Compound	Space group	Functional	Result
hexagonal Pd-Sn-Bi compound PdSn6Bi2	#189	r2SCAN+rVV10	unscreened Drude plasma energy 4.71 eV; lowest bare plasma energy over all polarisations 4.59 eV; energy of the lowest plasmon mode 13.44 eV; plasmonic figure of merit −ε′/ε″ at 633 nm 0.76; solar-weighted absorptance of an optically thick sample 24 %; T_lum (film thickness 10 nm) 12 %
tetragonal La-Zr-Ti compound LaZrTi	#129	r²SCAN	unscreened Drude plasma energy 3.55 eV; lowest bare plasma energy over all polarisations 2.94 eV; energy of the lowest plasmon mode 9.65 eV; plasmonic figure of merit −ε′/ε″ at 633 nm 0.44; solar-weighted absorptance of an optically thick sample 31 %; T_lum (film thickness 10 nm) 18 %
tetragonal Y2MgRuC (yttrium magnesium ruthenium carbide)	#123	r²SCAN	unscreened Drude plasma energy 3.10 eV; lowest bare plasma energy over all polarisations 2.95 eV; energy of the lowest plasmon mode 14.71 eV; solar-weighted absorptance of an optically thick sample 48 %; T_lum (film thickness 10 nm) 26 %; hyperbolic spectral bandwidth Δ(ħω) 0.00 eV
tetragonal V-Co-Au compound V2Co2Au	#127	r²SCAN	unscreened Drude plasma energy 2.87 eV; lowest bare plasma energy over all polarisations 2.35 eV; energy of the lowest plasmon mode 11.50 eV; solar-weighted absorptance of an optically thick sample 40 %; T_lum (film thickness 10 nm) 12 %; hyperbolic spectral bandwidth Δ(ħω) 0.00 eV
tetragonal Hf-Ru-Pt-Al compound HfRuPtAl	#119	r²SCAN	unscreened Drude plasma energy 4.94 eV; lowest bare plasma energy over all polarisations 1.03 eV; energy of the lowest plasmon mode 19.33 eV; solar-weighted absorptance of an optically thick sample 44 %; T_lum (film thickness 10 nm) 22 %; hyperbolic spectral bandwidth Δ(ħω) 1.55 eV
NbP	P-6m2	r²SCAN	unscreened Drude plasma energy 2.20 eV; lowest bare plasma energy over all polarisations 1.97 eV; energy of the lowest plasmon mode 20.84 eV; solar-weighted absorptance of an optically thick sample 50 %; T_lum (film thickness 10 nm) 21 %; hyperbolic spectral bandwidth Δ(ħω) 0.00 eV
Mg2Cu3Ge	P63/mmc	r²SCAN	unscreened Drude plasma energy 5.30 eV; lowest bare plasma energy over all polarisations 4.47 eV; energy of the lowest plasmon mode 15.12 eV; plasmonic figure of merit −ε′/ε″ at 633 nm 0.06; solar-weighted absorptance of an optically thick sample 37 %; T_lum (film thickness 10 nm) 15 %
La2AsTe	R-3m	r2SCAN+rVV10	unscreened Drude plasma energy 3.64 eV; lowest bare plasma energy over all polarisations 3.24 eV; energy of the lowest plasmon mode 1.39 eV; extent of the optically clear region above the plasmon energy 0.41 eV; solar-weighted absorptance of an optically thick sample 64 %; T_lum (film thickness 10 nm) 61 %